First-principles data

Compound; Symmetry; Method; Result
AcRhSbO₆; No. 163; DFT-HSE06; size of the largest magnetic moment inside any rhodium atomic sphere 0.60 Bohr magnetons
AmV(PO₄)₂; No. 12; DFT-HSE06; "size of the largest magnetic moment inside any americium atomic sphere 5.54 Bohr magnetons; size of the largest magnetic moment inside any vanadium atomic sphere 1.51 Bohr magnetons"